Computed values

| Formula | Space group | Functional | Result |
|---|---|---|---|
| NaPd5As2 | Immm | r2SCAN meta-GGA | conventional cell volume 277.0 Å³; number of atoms in the cell 16; volume per atom 17.31 Å³ |
| Fe6GaB2 | Immm | r2SCAN meta-GGA | conventional cell volume 373.7 Å³; number of atoms in the cell 36 |
| MgBr2 (magnesium bromide) | I-42d | r2SCAN meta-GGA | conventional cell volume (Z = 4) 401.9 Å³ |
| rutile hafnia | - | DFT (PBEsol) | conventional cell volume 75.28 Å³; number of atoms in the cell 6; volume per atom 12.55 Å³ |
| NaCl-type thallium(I) bromide | - | MACE-MPA-0 (machine-learned potential) | conventional cell volume (Z = 4) 310.5 Å³ |
| Zr3N2 | R-3m | SCAN+rVV10 | conventional cell volume (hexagonal axes) 216.9 Å³; number of formula units Z 3; volume per atom 14.46 Å³ |
| CoGa2O4 | P4122 | r2SCAN meta-GGA | conventional cell volume (Z = 4) 285.9 Å³; volume per atom 10.21 Å³ |
| Ca5Y4Ge10 | Cmmm | DFT (PBEsol) | conventional cell volume 865.3 Å³; number of atoms in the cell 38; volume per atom 22.77 Å³ |
| CaCu5-type LaCu5 | P6/mmm | DFT (PBE) | conventional cell volume 96.97 Å³; number of formula units Z 1 |
| SrSbO2Cl | Cmcm | r²SCAN+rVV10 | conventional cell volume 368.2 Å³; number of formula units Z 4 |
| Sc4Ge4NO2F27 | P1 | r²SCAN+rVV10 | conventional cell volume 576.1 Å³; number of formula units Z 1 |
| Sr2Ca3O5 | C2/m | r2SCAN meta-GGA | conventional cell volume 2416 Å³; number of formula units Z 16; volume per atom 15.10 Å³ |
| Cu8Zn2Ga | C2/m | r2SCAN meta-GGA | conventional cell volume 265.3 Å³; number of formula units Z 2 |
| Ba2AuN | P6_3/mmc | r²SCAN+rVV10 | conventional cell volume (Z = 2) 220.6 Å³; volume per atom 27.58 Å³ |
| Al2CS | R-3m | DFT (PBE) | conventional cell volume (hexagonal axes) 147.0 Å³; number of atoms in the cell 12; volume per atom 12.25 Å³ |
| Ce3AlVS7 | P6_3 | r2SCAN meta-GGA | conventional cell volume 537.1 Å³; number of formula units Z 2; volume per atom 22.38 Å³ |